Computed values

Task: estimate the r²SCAN result for Ba2 Cu1 O7 Si2 in #113.
Answer: magnetic moment 0.0 μB/atom

Task: estimate the r²SCAN+U result for Ba2 Cu2 F12 Ni1 in #2.
Answer: magnetic moment 0.1 μB/atom